Simulation summary

Hf<sub>2</sub>Pd<sub>9</sub>Cu (P4/mmm) / r²SCAN / formation energy relative to the convex hull: 16 meV per atom / crystal binding energy relative to isolated atoms: 5.08 eV atom⁻¹ / N(E<sub>F</sub>): 0.50 per eV per atom / Sommerfeld parameter γ from the bare DOS at E<sub>F</sub>: 14.0 mJ/(mol K²) / density: 12.46 g cm⁻³ / energy of formation including the spin-orbit interaction: -0.620 eV atom⁻¹
MgInTe<sub>2</sub> (R-3m) / r2SCAN+rVV10 / formation energy relative to the convex hull: 76 meV per atom / crystal binding energy relative to isolated atoms: 3.03 eV atom⁻¹ / N(E<sub>F</sub>): 0.25 per eV per atom / Sommerfeld parameter γ from the bare DOS at E<sub>F</sub>: 2.40 mJ/(mol K²) / density: 5.85 g cm⁻³ / energy of formation including the spin-orbit interaction: -0.650 eV atom⁻¹
CoNiCu4 (P4/mmm) / PBEsol+DMFT / Sommerfeld parameter γ: 37.656 mJ/(mol K²)
PaOBr<sub>2</sub> (R3m) / r2SCAN+rVV10 / formation energy relative to the convex hull: 0.0 meV per atom / crystal binding energy relative to isolated atoms: 5.72 eV atom⁻¹ / N(E<sub>F</sub>): 0.05 per eV per atom / Sommerfeld parameter γ from the bare DOS at E<sub>F</sub>: 0.44 mJ/(mol K²) / density: 7.14 g cm⁻³ / energy of formation including the spin-orbit interaction: -2.562 eV atom⁻¹